Simulation summary

silver aluminum oxide (AgAlO2) (No. 33) was studied in HSE06, where its cell volume equals 205.4 Å³, its number of atoms in the cell equals 16 and its volume per atom equals 12.84 Å³.

Within GGA-PBEsol, potassium calcium nitride (KCa3N12) (No. 191) is found to have a cell volume of 209.6 Å³ and a number of atoms in the cell of 16.

magnesium vanadium oxide (MgV2O6) (No. 12) was studied in HSE06, where its cell volume (Z = 2) equals 238.2 Å³ and its volume per atom equals 13.23 Å³.

C6H21GaN3P (No. 9) was studied in r²SCAN+D3(BJ), where its cell volume equals 1107 Å³ and its number of atoms in the cell equals 128.

Within r²SCAN, strontium calcium ruthenium sulfide (Sr2CaRuS6) (No. 87) is found to have a cell volume (Z = 2) of 446.7 Å³ and a volume per atom of 22.34 Å³.

Within PET-OMat-S (machine-learned potential), Cd5Se4Te (No. 71) is found to have a cell volume of 495.4 Å³ and a number of formula units Z of 2.

Within r²SCAN+rVV10, TlBa2SbTe4 (No. 12) is found to have a cell volume of 608.6 Å³, a number of formula units Z of 2 and a volume per atom of 38.04 Å³.

Within GGA-PBEsol, AgBPb (No. 194) is found to have a cell volume (6 atoms) of 113.1 Å³.

Within PBE+D3(BJ), InAlBi2 intermetallic (No. 216) is found to have a cell volume (64 atoms) of 2277 Å³.

CrHf(BO3)2 (P-1) was studied in r²SCAN+U, where its cell volume (Z = 1) equals 103.1 Å³.

Within r²SCAN, Co3Rh2Pd intermetallic (No. 155) is found to have a cell volume (hexagonal axes) of 229.7 Å³, a number of atoms in the cell of 18 and a volume per atom of 12.76 Å³.

Within r²SCAN, Pb(OH)2 (No. 43) is found to have a cell volume of 524.0 Å³, a number of atoms in the cell of 40 and a volume per atom of 13.10 Å³.

Within HSE06+D3, Zn2H3(BF4) (Pmn21) is found to have a cell volume (Z = 2) of 247.0 Å³ and a volume per atom of 12.35 Å³.

Within LDA, HfWGa4 intermetallic (No. 216) is found to have a cell volume of 359.4 Å³, a number of atoms in the cell of 24 and a volume per atom of 14.97 Å³.

Within SevenNet-l3i5+D3(BJ) (machine-learned potential), HfSiO4 (No. 3) is found to have a cell volume of 274.6 Å³, a number of formula units Z of 3 and a volume per atom of 15.26 Å³.

Within r²SCAN, MgMn2Co6Ge4 (P6/mmm) is found to have a cell volume of 174.1 Å³ and a number of atoms in the cell of 13.